Calculated properties

r²SCAN+rVV10 run on ITZO glass (In:Zn:Sn = 75:19:6) (remark: a learned potential made the glass) finished: harmonic heat capacity (100 K) = 0.173 J/(g K), harmonic heat capacity (150 K) = 0.249 J/(g K), harmonic heat capacity (200 K) = 0.307 J/(g K), harmonic heat capacity (250 K) = 0.348 J/(g K), harmonic heat capacity (300 K) = 0.377 J/(g K), harmonic heat capacity (400 K) = 0.412 J/(g K)
r²SCAN+rVV10 run on hafnium aluminum strontium oxide glass (Hf₀.₅₄Al₀.₂₃Sr₀.₂₃O₁.₆₅₅) (remark: a learned potential made the glass) finished: harmonic heat capacity (100 K) = 0.144 J/(g K), harmonic heat capacity (150 K) = 0.211 J/(g K), harmonic heat capacity (200 K) = 0.264 J/(g K), harmonic heat capacity (250 K) = 0.304 J/(g K), harmonic heat capacity (300 K) = 0.334 J/(g K), harmonic heat capacity (400 K) = 0.373 J/(g K)